First-principles data

Crystal & Space group & System & Functional & Result \\
\hline
Ba2YAg5Se6 & C2/m & at 300 K & r2SCAN+rVV10 & lattice thermal conductivity 0.58 W/(m K); isotopically pure lattice thermal conductivity 0.58 W/(m K); lattice thermal conductivity in 100 nm grains 0.51 W/(m K); lattice thermal diffusivity 0.36 mm²/s; isochoric heat capacity 1.60 MJ/(m³ K); heat capacity weighted anharmonic linewidth percent of frequency 7.2 \\
CaTaAsO$_{6}$ & P$\bar{3}$1c & absolute temperature 600 K & r²SCAN & lattice thermal conductivity 2.9 W/(m K); isotopically pure lattice thermal conductivity 2.9 W/(m K); lattice thermal conductivity in 100 nm grains 2.4 W/(m K); lattice thermal diffusivity 0.97 mm²/s; isochoric heat capacity 3.04 MJ/(m³ K); heat capacity weighted anharmonic linewidth percent of frequency 4.2 \\
Ba$_{2}$ZnSnS$_{5}$ & Cmc2$_{1}$ & absolute temperature 300 K & r2SCAN+rVV10 & lattice thermal conductivity 1.5 W/(m K); isotopically pure lattice thermal conductivity 1.5 W/(m K); lattice thermal conductivity in 100 nm grains 1.1 W/(m K); lattice thermal diffusivity 1.0 mm²/s; isochoric heat capacity 1.53 MJ/(m³ K); heat capacity weighted anharmonic linewidth percent of frequency 3.4 \\
HfPN$_{3}$ & C2/c & absolute temperature 600 K & r²SCAN & lattice thermal conductivity (a) 3.8 W/(m K); lattice thermal conductivity (b) 3.3 W/(m K); lattice thermal conductivity (c) 5.8 W/(m K) \\
Sm$_{2}$ReO$_{5}$ & P4/n & absolute temperature 300 K & r²SCAN & lattice thermal conductivity 4.0 W/(m K); isotopically pure lattice thermal conductivity 4.1 W/(m K); lattice thermal conductivity in 100 nm grains 2.7 W/(m K); lattice thermal diffusivity 1.6 mm²/s; isochoric heat capacity 2.46 MJ/(m³ K); heat capacity weighted anharmonic linewidth percent of frequency 2.2 \\
MgTiTeO$_{6}$ & P$\bar{3}$1c & absolute temperature 300 K & r²SCAN & lattice thermal conductivity 7.2 W/(m K); isotopically pure lattice thermal conductivity 7.3 W/(m K); lattice thermal conductivity in 100 nm grains 4.9 W/(m K); lattice thermal diffusivity 2.7 mm²/s; isochoric heat capacity 2.67 MJ/(m³ K); heat capacity weighted anharmonic linewidth percent of frequency 2.1 \\
Ba3Mg2As4 & C2/m & at 600 K & r2SCAN+rVV10 & lattice thermal conductivity 1.1 W/(m K); isotopically pure lattice thermal conductivity 1.1 W/(m K); lattice thermal conductivity in 100 nm grains 0.94 W/(m K); lattice thermal diffusivity 0.82 mm²/s; isochoric heat capacity 1.40 MJ/(m³ K); heat capacity weighted anharmonic linewidth percent of frequency 3.4 \\
Ca$_{7}$SnN$_{6}$ & Ibam & absolute temperature 300 K & r²SCAN & lattice thermal conductivity (a) 2.9 W/(m K); lattice thermal conductivity (b) 3.2 W/(m K); lattice thermal conductivity (c) 2.4 W/(m K) \\
BaCaSi & Pnma & absolute temperature 300 K & r²SCAN & lattice thermal conductivity (a) 1.8 W/(m K); lattice thermal conductivity (b) 2.3 W/(m K); lattice thermal conductivity (c) 1.9 W/(m K) \\
SnSeS & P6$_{3}$mc & absolute temperature 300 K & r2SCAN+rVV10 & lattice thermal conductivity (a) 11 W/(m K); lattice thermal conductivity (b) 11 W/(m K); lattice thermal conductivity (c) 1.6 W/(m K) \\
AgBi2RuO6 & R3 & at 300 K & r²SCAN & lattice thermal conductivity 1.2 W/(m K); isotopically pure lattice thermal conductivity 1.2 W/(m K); lattice thermal conductivity in 100 nm grains 1.1 W/(m K); lattice thermal diffusivity 0.50 mm²/s; isochoric heat capacity 2.48 MJ/(m³ K); heat capacity weighted anharmonic linewidth percent of frequency 8.0 \\
Ca$_{2}$Mg$_{2}$CuP$_{3}$ & P6$_{3}$/mmc & absolute temperature 600 K & r²SCAN & lattice thermal conductivity 2.6 W/(m K); isotopically pure lattice thermal conductivity 2.6 W/(m K); lattice thermal conductivity in 100 nm grains 2.2 W/(m K); lattice thermal diffusivity 1.3 mm²/s; isochoric heat capacity 2.00 MJ/(m³ K); heat capacity weighted anharmonic linewidth percent of frequency 3.0 \\